First-principles data

Ge2 Ni1 O6 Zn1 (space group R3), temperature: 300; r2SCAN+U (remark: without scattering by spins); lattice thermal conductivity in its best direction at 300 K by the Boltzmann equation in r2SCAN+U 12.20 W/(m K); mean lattice thermal conductivity with one isotope of each element at 300 K by the Boltzmann equation in r2SCAN+U 11.62 W/(m K); lattice thermal conductivity along a at 300 K by the Boltzmann equation in r2SCAN+U 12.20 W/(m K); lattice thermal conductivity along b at 300 K by the Boltzmann equation in r2SCAN+U 12.20 W/(m K); lattice thermal conductivity along c at 300 K by the Boltzmann equation in r2SCAN+U 9.77 W/(m K)